Computed values

We ran r2SCAN+rVV10 on amorphous Sn55Zn45 oxide (remark: a learned potential made the glass) and found that its vibrational entropy at 300 K is 2.53 k_B per atom and its vibrational zero-point energy is 64.6 meV per atom.
We ran r2SCAN+rVV10 on melt-quenched amorphous Ti₀.₈₈Y₀.₁₂O₁.₉₄ (remark: a learned potential made the glass) and found that its vibrational entropy at 300 K is 2.09 k_B per atom and its vibrational zero-point energy is 73.4 meV per atom.
When amorphous Si53La30Hf17 oxide is calculated with r2SCAN+rVV10 (remark: a learned potential made the glass), the vibrational entropy at 300 K is 2.24 k_B per atom and the vibrational zero-point energy is 83.4 meV per atom.
We ran r2SCAN+rVV10 on melt-quenched amorphous Zr₀.₅₄Al₀.₂₃Sc₀.₂₃O₁.₇₇ (remark: a learned potential made the glass) and found that its vibrational entropy at 300 K is 2.06 k_B per atom and its vibrational zero-point energy is 73.3 meV per atom.
When melt-quenched amorphous B₀.₅Si₀.₅O₁.₇₅ is calculated with r2SCAN+rVV10 (remark: a learned potential made the glass; the cells have voids), the vibrational entropy at 300 K is 1.67 k_B per atom and the vibrational zero-point energy is 117 meV per atom.
When an amorphous solid of 53.5% N, 46.5% Si by atoms, at 2.68 g/cm³ is calculated with r2SCAN+rVV10 (remark: a learned potential made the glass), the vibrational entropy at 300 K is 1.31 k_B per atom and the vibrational zero-point energy is 103 meV per atom.
When melt-quenched amorphous Hf₀.₅₈La₀.₂₈Si₀.₀₈Ba₀.₀₆O₁.₈ is calculated with r2SCAN+rVV10 (remark: a learned potential made the glass), the vibrational entropy at 300 K is 2.67 k_B per atom and the vibrational zero-point energy is 64.2 meV per atom.
We ran r2SCAN+rVV10 on melt-quenched amorphous In₀.₆₇Ga₀.₁₄Zn₀.₁₁Al₀.₀₈O₁.₄₅ (remark: a learned potential made the glass) and found that its vibrational entropy at 300 K is 2.60 k_B per atom and its vibrational zero-point energy is 63.4 meV per atom.
When melt-quenched amorphous Zr₀.₅₃Al₀.₄₇O₁.₇₇ is calculated with r2SCAN+rVV10 (remark: a learned potential made the glass), the vibrational entropy at 300 K is 1.95 k_B per atom and the vibrational zero-point energy is 78.1 meV per atom.
We ran r2SCAN+rVV10 on melt-quenched amorphous Hf₀.₃₇Al₀.₃₃Sc₀.₃O₁.₆₉ (remark: a learned potential made the glass) and found that its vibrational entropy at 300 K is 2.09 k_B per atom and its vibrational zero-point energy is 75.1 meV per atom.
When melt-quenched amorphous Nb₀.₃₄Zr₀.₃Y₀.₂Sc₀.₁₆O₁.₉₉ is calculated with r2SCAN+rVV10 (remark: a learned potential made the glass), the vibrational entropy at 300 K is 2.31 k_B per atom and the vibrational zero-point energy is 68.7 meV per atom.
When a-Co₀.₃₅Fe₀.₃P₀.₂₃Si₀.₁₂ is calculated with r2SCAN (remark: a learned potential made the glass), the vibrational entropy at 300 K is 3.15 k_B per atom and the vibrational zero-point energy is 44.6 meV per atom.
We ran r2SCAN+rVV10 on melt-quenched amorphous La₀.₃₆Ge₀.₀₉Te₀.₅₅O₁.₈₂ (remark: a learned potential made the glass) and found that its vibrational entropy at 300 K is 3.02 k_B per atom and its vibrational zero-point energy is 59.4 meV per atom.
We ran r2SCAN+rVV10 on melt-quenched amorphous La₀.₅₈Al₀.₄₂O₁.₅ (remark: a learned potential made the glass) and found that its vibrational entropy at 300 K is 2.59 k_B per atom and its vibrational zero-point energy is 66.3 meV per atom.
When melt-quenched amorphous hafnium scandium oxynitride (Sc/(Hf+Sc) = 0.18, N/(N+O) = 0.24) is calculated with r2SCAN+rVV10 (remark: a learned potential made the glass), the vibrational entropy at 300 K is 2.43 k_B per atom and the vibrational zero-point energy is 67.5 meV per atom.
We ran r2SCAN+rVV10 on melt-quenched amorphous O-Ta (28.6 at.% Ta, balance O) (remark: a learned potential made the glass) and found that its vibrational entropy at 300 K is 2.43 k_B per atom and its vibrational zero-point energy is 72.0 meV per atom.
We ran r2SCAN on a-Fe₀.₄₈Co₀.₄P₀.₁₂ (remark: a learned potential made the glass) and found that its vibrational entropy at 300 K is 3.48 k_B per atom and its vibrational zero-point energy is 38.5 meV per atom.
We ran r2SCAN+rVV10 on melt-quenched amorphous Sn₀.₈In₀.₁₂W₀.₀₈O₂.₀₂ (remark: a learned potential made the glass) and found that its vibrational entropy at 300 K is 2.39 k_B per atom and its vibrational zero-point energy is 69.0 meV per atom.
When melt-quenched amorphous Ta₀.₆₇Ge₀.₂₄Ba₀.₀₉O₂.₂₅ is calculated with r2SCAN+rVV10 (remark: a learned potential made the glass), the vibrational entropy at 300 K is 2.49 k_B per atom and the vibrational zero-point energy is 71.8 meV per atom.
We ran r2SCAN+rVV10 on melt-quenched amorphous Ge₀.₅Se₀.₂₉Te₀.₂₁ (remark: a learned potential made the glass) and found that its vibrational entropy at 300 K is 5.09 k_B per atom and its vibrational zero-point energy is 24.1 meV per atom.
We ran r2SCAN+rVV10 on melt-quenched amorphous Bi₀.₅₅Pb₀.₄₅O₁.₂₈ (remark: a learned potential made the glass; the cells have voids) and found that its vibrational entropy at 300 K is 3.93 k_B per atom and its vibrational zero-point energy is 44.2 meV per atom.
When amorphous Ti71Al20Nb9 oxide is calculated with r2SCAN+rVV10 (remark: a learned potential made the glass), the vibrational entropy at 300 K is 1.95 k_B per atom and the vibrational zero-point energy is 77.6 meV per atom.
We ran r2SCAN+rVV10 on melt-quenched amorphous Se₀.₂₇Te₀.₂₇Ag₀.₂₃Sb₀.₂₃ (remark: a learned potential made the glass) and found that its vibrational entropy at 300 K is 5.86 k_B per atom and its vibrational zero-point energy is 18.5 meV per atom.
When melt-quenched amorphous Al₀.₃₄Ge₀.₃₁Si₀.₃Sr₀.₀₅O₁.₇₈ is calculated with r2SCAN+rVV10 (remark: a learned potential made the glass), the vibrational entropy at 300 K is 1.94 k_B per atom and the vibrational zero-point energy is 89.8 meV per atom.